{"formula": "Zn2SeS", "sg": "P3m1", "case": "300 K", "xc": "r²SCAN", "50% quantile of the κL-weighted phonon frequency distribution [cm^-1]": 43, "90% quantile of the κL-weighted phonon frequency distribution [cm^-1]": 88}
{"formula": "NiSO4", "sg": "P21/m", "case": "at 300 K", "xc": "r²SCAN+U+rVV10", "50% quantile of the κL-weighted phonon frequency distribution [cm^-1]": 66, "90% quantile of the κL-weighted phonon frequency distribution [cm^-1]": 174}
{"formula": "Ni2CaO4", "sg": "P2/c", "case": "600 K", "xc": "r²SCAN+U", "50% quantile of the κL-weighted phonon frequency distribution [cm^-1]": 83, "90% quantile of the κL-weighted phonon frequency distribution [cm^-1]": 243}
{"formula": "SnSr2N2", "sg": "Cmce", "case": "300 K", "xc": "r²SCAN", "50% quantile of the κL-weighted phonon frequency distribution [cm^-1]": 50, "90% quantile of the κL-weighted phonon frequency distribution [cm^-1]": 130}
{"formula": "InP2S6", "sg": "R3", "case": "300 K", "xc": "r²SCAN+rVV10", "50% quantile of the κL-weighted phonon frequency distribution [cm^-1]": 34, "90% quantile of the κL-weighted phonon frequency distribution [cm^-1]": 64}
{"formula": "BaHfSi3O9", "sg": "P-6c2", "case": "at 600 K", "xc": "r²SCAN", "50% quantile of the κL-weighted phonon frequency distribution [cm^-1]": 49, "90% quantile of the κL-weighted phonon frequency distribution [cm^-1]": 350}
{"formula": "Li7SbO6", "sg": "R3", "case": "300 K", "xc": "r²SCAN", "50% quantile of the κL-weighted phonon frequency distribution [cm^-1]": 78, "90% quantile of the κL-weighted phonon frequency distribution [cm^-1]": 145}
{"formula": "T′-Nd2CuO4", "sg": "I4/mmm", "case": "at 600 K", "xc": "r²SCAN", "50% quantile of the κL-weighted phonon frequency distribution [cm^-1]": 89, "90% quantile of the κL-weighted phonon frequency distribution [cm^-1]": 424}
{"formula": "Ga2ZnGeN4", "sg": "I-42m", "case": "300 K", "xc": "r²SCAN", "50% quantile of the κL-weighted phonon frequency distribution [cm^-1]": 87, "90% quantile of the κL-weighted phonon frequency distribution [cm^-1]": 207}
{"formula": "CdHgS2", "sg": "I-42d", "case": "300 K", "xc": "r²SCAN+rVV10", "50% quantile of the κL-weighted phonon frequency distribution [cm^-1]": 49, "90% quantile of the κL-weighted phonon frequency distribution [cm^-1]": 114}
{"formula": "La2Se3", "sg": "Pnma", "case": "300 K", "xc": "r²SCAN+rVV10", "50% quantile of the κL-weighted phonon frequency distribution [cm^-1]": 53, "90% quantile of the κL-weighted phonon frequency distribution [cm^-1]": 118}
{"formula": "CdLiBO3", "sg": "P-6", "case": "300 K", "xc": "r²SCAN", "50% quantile of the κL-weighted phonon frequency distribution [cm^-1]": 58, "90% quantile of the κL-weighted phonon frequency distribution [cm^-1]": 197}
{"formula": "CaCuO2", "sg": "Cmcm", "case": "at 600 K", "xc": "r²SCAN", "50% quantile of the κL-weighted phonon frequency distribution [cm^-1]": 89, "90% quantile of the κL-weighted phonon frequency distribution [cm^-1]": 283}
{"formula": "Ba2RhTaO6", "sg": "P63/mmc", "case": "at 300 K", "xc": "r²SCAN", "50% quantile of the κL-weighted phonon frequency distribution [cm^-1]": 62, "90% quantile of the κL-weighted phonon frequency distribution [cm^-1]": 231}
{"formula": "antiperovskite SnCa3O", "case": "600 K", "xc": "r²SCAN", "50% quantile of the κL-weighted phonon frequency distribution [cm^-1]": 83, "90% quantile of the κL-weighted phonon frequency distribution [cm^-1]": 213}
{"formula": "CrON", "sg": "C2/m", "case": "600 K", "xc": "r²SCAN", "50% quantile of the κL-weighted phonon frequency distribution [cm^-1]": 159, "90% quantile of the κL-weighted phonon frequency distribution [cm^-1]": 321}
{"formula": "BaAsS3", "sg": "P21/c", "case": "at 300 K", "xc": "r²SCAN+rVV10", "50% quantile of the κL-weighted phonon frequency distribution [cm^-1]": 26, "90% quantile of the κL-weighted phonon frequency distribution [cm^-1]": 61}
{"formula": "Nb3YS6", "sg": "P6_3/mcm", "case": "600 K", "xc": "r²SCAN", "50% quantile of the κL-weighted phonon frequency distribution [cm^-1]": 75, "90% quantile of the κL-weighted phonon frequency distribution [cm^-1]": 162}
{"formula": "Bi2Ni4ZrHf2Sb2", "sg": "I-42m", "case": "600 K", "xc": "r²SCAN", "50% quantile of the κL-weighted phonon frequency distribution [cm^-1]": 44, "90% quantile of the κL-weighted phonon frequency distribution [cm^-1]": 113}
{"formula": "Na3La9O27B8", "sg": "P-62m", "case": "600 K", "xc": "r²SCAN", "50% quantile of the κL-weighted phonon frequency distribution [cm^-1]": 52, "90% quantile of the κL-weighted phonon frequency distribution [cm^-1]": 272}
{"formula": "HgBeS2", "sg": "I-42d", "case": "at 600 K", "xc": "r²SCAN", "50% quantile of the κL-weighted phonon frequency distribution [cm^-1]": 45, "90% quantile of the κL-weighted phonon frequency distribution [cm^-1]": 221}
{"formula": "MgGe2O5", "sg": "P-1", "case": "600 K", "xc": "r²SCAN", "50% quantile of the κL-weighted phonon frequency distribution [cm^-1]": 92, "90% quantile of the κL-weighted phonon frequency distribution [cm^-1]": 300}
{"formula": "orthorhombic inverse perovskite Ca3SiO", "sg": "Pnma", "case": "300 K", "xc": "r²SCAN", "50% quantile of the κL-weighted phonon frequency distribution [cm^-1]": 98, "90% quantile of the κL-weighted phonon frequency distribution [cm^-1]": 282}
{"formula": "AcBrClF", "sg": "R3m", "case": "600 K", "xc": "r²SCAN+rVV10", "50% quantile of the κL-weighted phonon frequency distribution [cm^-1]": 37, "90% quantile of the κL-weighted phonon frequency distribution [cm^-1]": 88}
{"formula": "HgMgSi2As4", "sg": "I-4", "case": "600 K", "xc": "r²SCAN", "50% quantile of the κL-weighted phonon frequency distribution [cm^-1]": 31, "90% quantile of the κL-weighted phonon frequency distribution [cm^-1]": 127}
{"formula": "NiMnO2(OH)", "sg": "Cmc21", "case": "at 300 K", "xc": "r²SCAN+U", "50% quantile of the κL-weighted phonon frequency distribution [cm^-1]": 101, "90% quantile of the κL-weighted phonon frequency distribution [cm^-1]": 249}
{"formula": "tetragonal WSi2", "case": "300 K", "xc": "r²SCAN", "50% quantile of the κL-weighted phonon frequency distribution [cm^-1]": 114, "90% quantile of the κL-weighted phonon frequency distribution [cm^-1]": 312}
{"formula": "CsAs4O6I", "sg": "P6/mmm", "case": "300 K", "xc": "r²SCAN+rVV10", "50% quantile of the κL-weighted phonon frequency distribution [cm^-1]": 102, "90% quantile of the κL-weighted phonon frequency distribution [cm^-1]": 214}
{"formula": "VIn2MgO6", "sg": "P1", "case": "300 K", "xc": "r²SCAN+U", "50% quantile of the κL-weighted phonon frequency distribution [cm^-1]": 59, "90% quantile of the κL-weighted phonon frequency distribution [cm^-1]": 116}
{"formula": "Rh4GaLiO8", "sg": "F-43m", "case": "300 K", "xc": "r²SCAN", "50% quantile of the κL-weighted phonon frequency distribution [cm^-1]": 75, "90% quantile of the κL-weighted phonon frequency distribution [cm^-1]": 149}
{"formula": "HfNaCsO3", "sg": "Cmcm", "case": "600 K", "xc": "r²SCAN", "50% quantile of the κL-weighted phonon frequency distribution [cm^-1]": 47, "90% quantile of the κL-weighted phonon frequency distribution [cm^-1]": 454}
{"formula": "Hf3Sr2S8", "sg": "C2/m", "case": "300 K", "xc": "r²SCAN+rVV10", "50% quantile of the κL-weighted phonon frequency distribution [cm^-1]": 34, "90% quantile of the κL-weighted phonon frequency distribution [cm^-1]": 102}